Computed values

r2SCAN+rVV10 gives K2 Se3 Sn1 (P-1) a total spin moment per formula unit of 0.00 μB.

r2SCAN+rVV10 gives Cr1 O8 Si1 Te1 (P-1) a total spin moment per formula unit of 0.00 μB.

DFT (PBEsol) predicts that O7 Pb3 V2 (I4/mmm) has a total spin moment per formula unit of 0.27 μB.

DFT (r2SCAN) gives Ag3 Cd1 (P4/mmm) a total spin moment per formula unit of 0.00 μB.

DFT (r2SCAN) predicts that GdZrH4 (P4/mmm) has a total spin moment per formula unit of 7.12 μB.

AM05 gives Fe2 Mn1 Ta3 (P4/mmm) (remark: doubtful) a total spin moment per formula unit of 1.67 μB.

r2SCAN+rVV10 predicts that Co2 Ni4 Pt3 (C2/m) has a total spin moment per formula unit of 7.78 μB.

DFT (r2SCAN) gives B4 Ti3 (Immm) a total spin moment per formula unit of 0.00 μB.

hybrid DFT (HSE06) predicts that FePt5 (P4/mmm) has a total spin moment per formula unit of 5.42 μB.

DFT (r2SCAN) predicts that O4 Ru1 Sb1 (I4₁md) has a total spin moment per formula unit of 0.00 μB.

DFT (r2SCAN) predicts that Hg2 La1 (P6/mmm) has a total spin moment per formula unit of 0.23 μB.

DFT (r2SCAN) gives BaSrYTaO6 (Pc) a total spin moment per formula unit of 0.00 μB.